Calculated properties

formula & space group & method & result \\
\hline
Sc8C3OSe3 & R-3m, rhombohedral & r2SCAN meta-GGA & real part of the relative permittivity at 633 nm 10; Im(ε) at 633 nm 6.7 \\
Pd5Y4Sr & P4/mmm, tetragonal & r2SCAN meta-GGA & strontium 4d density of states at the Fermi energy per eV per strontium atom 0.62; yttrium 4d density of states at the Fermi energy per eV per yttrium atom 0.69; palladium 4d density of states at the Fermi energy per eV per palladium atom 0.15 \\